KAuSeO6 in P312 by PBEsol+D3 -> cell volume (9 atoms) 130.8 Å³
trigonal GaAlN2 in P3m1 by DFT-LDA -> cell volume 85.69 Å³, number of formula units Z 2
monoclinic LiAgBi2Se4 in P2/m by GGA-PBEsol -> cell volume 189.4 Å³, number of atoms in the cell 8
trigonal NaCd2SbTe in P3m1 by r²SCAN -> cell volume (5 atoms) 151.9 Å³, volume per atom 30.39 Å³
tetragonal Cd4CrTe5 in I-4 by GGA-PBE -> cell volume (20 atoms) 700.2 Å³
rhombohedral BeZnS2 in R3m by PET-OMAD-S (machine-learned potential) -> cell volume (hexagonal axes, 12 atoms) 200.0 Å³
HfGeTe3 in Pnma by r2SCAN+D4 -> cell volume (20 atoms) 644.2 Å³
AlBN2 in Pm by DFT-LDA -> cell volume (4 atoms) 36.71 Å³, volume per atom 9.178 Å³
tetragonal zirconium germanate in I41/a by r²SCAN -> cell volume (24 atoms) 251.5 Å³
tetragonal CsTa28Nb16Sb8 in P4/mmm by r²SCAN -> cell volume (Z = 1) 1165 Å³
Tl2AlF5 in Cmcm by GGA-PBE -> cell volume (32 atoms) 619.8 Å³
orthorhombic Y2Ni2Ga in Immm by r²SCAN -> cell volume 183.5 Å³, number of atoms in the cell 10
orthorhombic MgHgIn in Pmma by r²SCAN -> cell volume (12 atoms) 276.6 Å³
MoCdInF6 in P312 by vdW-DF-cx -> cell volume (9 atoms) 159.6 Å³, volume per atom 17.73 Å³
tetragonal K3Ca2F7 in I4/mmm by optB88-vdW -> cell volume (24 atoms) 430.8 Å³, volume per atom 17.95 Å³
orthorhombic Ag2HgGeSe4 in Pmn21 by r²SCAN -> cell volume (Z = 2) 425.0 Å³
K2MgZrS4 in P2/m by r²SCAN -> cell volume 184.9 Å³, number of formula units Z 1
tetragonal Li2CuPS4 in I-42m by rVV10+U -> cell volume 299.2 Å³, number of atoms in the cell 16
tetragonal Ti2TaNbN4 in I4/mmm by GGA-PBEsol -> cell volume 159.1 Å³, number of formula units Z 2, volume per atom 9.944 Å³
hexagonal K2Be2AsBi in P-6m2 by PET-OMAD-S (machine-learned potential) -> cell volume (6 atoms) 153.0 Å³
3R-silver aluminum oxide by B1WC -> cell volume (hexagonal axes) 129.6 Å³, number of atoms in the cell 12
tetragonal BaSrMo2O6 in P4/mmm by GGA-PBEsol -> cell volume 126.8 Å³, number of formula units Z 1
monoclinic Li3MgRh4Zn4 in Cm by vdW-DF3-opt1 -> cell volume (24 atoms) 319.2 Å³, volume per atom 13.30 Å³
rhombohedral magnesium nitride in R-3m by r²SCAN -> cell volume (hexagonal axes, Z = 3) 216.9 Å³
orthorhombic Ti2PtCuAl4 in Amm2 by r2SCAN+SOC -> cell volume (16 atoms) 247.1 Å³
monoclinic MnPd3O6 in P2/m by r2SCAN+U -> cell volume 108.0 Å³, number of formula units Z 1
trigonal CaInVF6 in P312 by r²SCAN -> cell volume 158.4 Å³, number of atoms in the cell 9
PbTaSe2 in P-6m2 by LAK -> cell volume 103.8 Å³, number of formula units Z 1
tetragonal SrTiO3 in I4/mcm by mBEEF -> cell volume (Z = 4) 240.4 Å³
Y5CSe4 in I4/m by rev-vdW-DF2 -> cell volume 445.4 Å³, number of atoms in the cell 20, volume per atom 22.27 Å³
cubic NpPd3 in Pm-3m by MACE-MPA-0 (machine-learned potential) -> cell volume 70.73 Å³, number of atoms in the cell 4
tetragonal ScPd6Ag in P4/mmm by r²SCAN -> cell volume 124.8 Å³, number of formula units Z 1, volume per atom 15.60 Å³